Computed values

DFT (LDA) predicts that CuIn3As2Se2 (P-4m2, #115) has a volume of the conventional unit cell of 202.1 Å³ and a number of atoms in the cell of 8.
DFT (PBEsol) predicts that PtRu2NiSi4 (Pm, #6) has a volume of the conventional unit cell (8 atoms) of 106.4 Å³.
Tersoff (force field) predicts that Ge (P43212) has a volume of the conventional unit cell of 261.4 Å³ and a number of atoms in the cell of 12.
DFT (LDA) gives rock-salt BaO (Fm-3m) a volume of the conventional unit cell of 162.8 Å³ and a number of atoms in the cell of 8.
PET-OMat-S (machine-learned potential) gives Li6CoMnN4 (I222, #23) a volume of the conventional unit cell of 216.8 Å³ and a number of atoms in the cell of 24.
DFT (r2SCAN) gives GaSn2Bi (I-42d, #122) a volume of the conventional unit cell of 541.3 Å³ and a number of atoms in the cell of 16.
DFT (r2SCAN) gives chalcopyrite AgAlSe2 (I-42d, #122) a volume of the conventional unit cell (Z = 4) of 393.3 Å³ and a volume per atom of 24.58 Å³.
DFT (r2SCAN) predicts that Rb2Hg3ZnF12 (R-3m, #166) has a volume of the conventional unit cell (hexagonal axes) of 1028 Å³ and a number of atoms in the cell of 54.
r2SCAN+D4 predicts that BiSc3S6 (P2_1/m, #11) has a volume of the conventional unit cell of 414.8 Å³ and a number of formula units Z of 2.
rVV10 predicts that CdSnO2 (P4/nmm, #129) has a volume of the conventional unit cell (8 atoms) of 136.9 Å³.
optPBE-vdW predicts that Sr3Ag2Zn2As4 (P-3m1) has a volume of the conventional unit cell of 273.4 Å³ and a number of formula units Z of 1.
HSE12s gives TaPd (P4/mmm, #123) a volume of the conventional unit cell of 31.94 Å³ and a number of formula units Z of 1.
DFT (PBEsol) gives La4Ag3Cu (P4/mmm, #123) a volume of the conventional unit cell (Z = 1) of 204.1 Å³.
r2SCAN+rVV10 predicts that Mo4Te7Se (Cm) has a volume of the conventional unit cell (24 atoms) of 603.9 Å³.
PET-OMAD-S (machine-learned potential) gives ZnSnN2 (R3m, #160) a volume of the conventional unit cell (hexagonal axes, 12 atoms) of 162.1 Å³ and a volume per atom of 13.51 Å³.
DFT (r2SCAN) predicts that Tb3V (Pnma, #62) has a volume of the conventional unit cell of 453.0 Å³ and a number of atoms in the cell of 16.
hybrid DFT (HSE06) predicts that Ca3PtO4 (I4/mmm) has a volume of the conventional unit cell (Z = 2) of 218.0 Å³.
EAM (force field) gives Pt4CuAg (I-4m2) a volume of the conventional unit cell of 183.8 Å³, a number of atoms in the cell of 12 and a volume per atom of 15.32 Å³.
MEAM (force field) gives Fe5Co (Cmmm, #65) a volume of the conventional unit cell (12 atoms) of 140.0 Å³.
r2SCAN+rVV10 predicts that TiTaC2 (Pmmn, #59) has a volume of the conventional unit cell (8 atoms) of 84.76 Å³.
PET-OMat-S+D3(BJ) (machine-learned potential) gives LuOI (P4/nmm, #129) a volume of the conventional unit cell of 131.4 Å³, a number of atoms in the cell of 6 and a volume per atom of 21.90 Å³.
MACE-MPA-0 (machine-learned potential) predicts that zinc-blende FeN (F-43m, #216) has a volume of the conventional unit cell of 77.49 Å³ and a number of atoms in the cell of 8.
PET-OMat-S (machine-learned potential) predicts that NiAuSn8 (C222) has a volume of the conventional unit cell (20 atoms) of 499.7 Å³.
DFT (r2SCAN) gives Pb2Cl5F (I4mm, #107) a volume of the conventional unit cell (Z = 2) of 560.5 Å³.